r2SCAN predicts that monoclinic In3Nb4Ti2C3 (C2/c) has an indium 5p occupation number per atom of 2.2, a normalized first moment of the occupied In 5p projected density of states about E_F of -3.24 eV, a carbon 2p occupation number per atom of 3.2 and a normalized first moment of the occupied C 2p projected density of states about E_F of -4.43 eV.

PBEsol gives Ag5Sn (Cmmm) a volume of 17.6 Å³/atom.